Simulation summary

According to DFT-r2SCAN, tetragonal ordered Cd₀.₅Zn₀.₅Ga₂S₄ (P4̄, no. 81) has a theoretical band-gap energy of 2.80 eV.

At the DFT-HSE06 level, beta-SnSe (Cmcm, no. 63) ((001) plane strained biaxially by -1.5%) shows a theoretical band-gap energy of 0.42 eV. Experiment gives unstrained SnSe (orthorhombic distorted rock salt) a band gap of 0.9 eV (300 K, indirect).

At the DFT-HSE06 level, tetragonal HgCuAgSiSe₄ (I4̄, no. 82) shows a theoretical band-gap energy of 0.86 eV.

At the DFT-HSE06 level, triclinic SnKRbSe₃ (P1̄, no. 2) shows a theoretical band-gap energy of 2.64 eV.

At the mBJ level, monoclinic ordered Mg₀.₇₅Zn₀.₂₅Se₀.₅S₀.₅ (Pm, no. 6) (SL with (m, n) = (2, 2)) shows a theoretical band-gap energy of 3.72 eV.

According to r2SCAN+rVV10, K2MgCdSb2 (P-4m2) has a theoretical band-gap energy of 0.84 eV.

At the DFT-r2SCAN level, tetragonal Cu₄TlS₃ (P4/mmm, no. 123) shows a theoretical band-gap energy of 0.00 eV.

According to r2SCAN+rVV10, rhombohedral MoCo₃Nb₂ (R3̄m, no. 166) has a theoretical band-gap energy of 0.00 eV.